Calculated properties

crystal, space group, system, theory, remark, result, measured
monoclinic ZrO2, P21/c, Ge on Zr's site next to N on O's site, HSE06, the host may rearrange around Ge_Zr–N_O(+7); Ge_Zr–N_O(+7) may not be converged, pairing energy for Ge(Zr)^+1 + N(O)^+5 + h⁺ → (Ge(Zr)-N(O))^+7 (energy cost of separating the pair) 1.65 eV, -
triclinic LaTi3O6, P-1, -, r2SCAN+U, -, ρ 5.46 g cm⁻³; E_hull (compound itself excluded from the hull) 37 meV atom⁻¹, -
defect chalcopyrite zinc gallium selenide, -, single point on the r2SCAN geometry, "G0W0 from r2SCAN, plus r2SCAN's shift by spin-orbit coupling", -, calculated energy gap 2.77 eV, "band gap 2.2 eV (defect chalcopyrite, 298 K, approximate)"
(AlxAs1−x)2O3 (x = 0.625), R-3c, random mixed crystal, HSE06, "The cell didn't keep the structure that is given, since its atoms moved up to 2.1 Å from their sites, so its values are those of a distorted form; The semilocal gap was 0.09 eV narrower at other k-points than at the end members' valleys, so the gap is too wide by about that", calculated energy gap 4.31 eV, -
I4/mmm In(001) on Fm-3m KCl(100), -, -, r2SCAN+rVV10 with HSE06 band edges, this method failed a lab check: a barrier's change between two metals on one substrate, Schottky barrier height for electrons 2.71 eV; Schottky barrier height for holes 3.89 eV, -
orthorhombic TaNb2Pd, Cmmm, -, r2SCAN, -, free-carrier plasma frequency 5.79 eV; Fermi velocity vF (rms) 5.24 ×10⁵ m/s; ρ·λ 8.30 ×10⁻¹⁶ Ω m²; min. plasma freq. 4.69 eV; maximum plasma frequency 6.95 eV; ρλ along the most favorable axis 5.67 ×10⁻¹⁶ Ω m², -
monoclinic Cs2CoPdO4, C2/m, -, HSE06, -, calculated energy gap 2.26 eV, -
tetragonal Rb2SrV4O12, P4/nbm, -, r2SCAN, -, compression modulus 44 GPa, -
monoclinic Ca2FeOsO6, P21, -, r2SCAN+U, -, compression modulus 171 GPa, -
hexagonal ordered Al0.5In0.5Ni, P63/mmc, -, SevenNet-0 (machine-learned potential), -, wavenumber of the lowest-lying optical phonon at the Brillouin zone centre (negative if imaginary) 77.64 1/cm, -
VSiC2, R3m, -, PBEsol, without LO-TO splitting, highest phonon wavenumber at q = 0 (without LO–TO splitting) 770 1/cm, -
Sr2RhAuC, P4/mmm, -, r2SCAN, -, L* (CIELAB colour) 76; colour parameter a* -4; b* coordinate in CIELAB colour space 11; CIELAB chroma C* 12, -
trigonal Ca3Cu2Zn2Sb4, P-3m1, -, r2SCAN, -, calculated energy gap 0.00 eV, -
rhombohedral RbCu(CO3)2, R-3, -, r2SCAN shifted to the HSE06 gap, -, calculated absorption threshold measured from the band-gap energy 0.04 eV; photon energy at which the direct absorption coefficient reaches 10 μm⁻¹ 2.09 eV; limiting efficiency of a 0.5-micrometre-thick solar cell based on the direct absorption spectrum 20.6 %, -
NiIrCu2, P4mm, -, r2SCAN, -, imaginary part of the interband dielectric function at 3 eV 12; imaginary part of the interband dielectric function at 5 eV 5.6, -
monoclinic Ba3Sb2S7, C2/c, -, "HSE06, with r2SCAN's spin-orbit correction", -, calculated photodiode Eg 2.76 eV, -